We ran HSE on a F-on-O substitution (FO) in BaMg3C4O12 (R32, #155) (Wyckoff 9e, x = 0.87, y = 0, z = 0.5) and found that its transition level above valence band (+1/0) is 3.76 eV, its transition level below conduction band (+1/0) is 3.05 eV, its transition level above valence band (0/-1) is 4.13 eV and its transition level below conduction band (0/-1) is 2.68 eV.
When SrAl2TiO6 (R32) (on the lattice of SrAl2ZrO6) is calculated with GGA-PBEsol, the computed smallest direct gap is 1.948 eV.
When ytterbium thioaluminate (Cccm, #66) (for T = 600 K) is calculated with r²SCAN, the median speed (heat carriers along the best direction) is 2.6 km/s and the median lifetime (heat carriers along the best direction) is 1.2 ps.
We ran SCAN on Ni4AuPdRh2Ge4 (I4mm, #107) (remark: doubtful: it includes the strain energy of another functional's geometry) and found that its energy of mixing from RhPdNi2Ge2 and RhAuNi2Ge2 in the P4mm structure is -5.067 meV/atom.